First-principles data

Compound & Space group & System & Theory & Density of states within about 0.4 eV of the Fermi level [states/eV per atom] \\
\hline
Ca2 Pt1 Rh3 & R$\bar{3}$m & substitutional strontium on the calcium site, 1 out of 8 & SCAN & 0.781 \\
Se1 Ti1 & P6$_3$/mmc & - & DFT (LDA) & 0.623 \\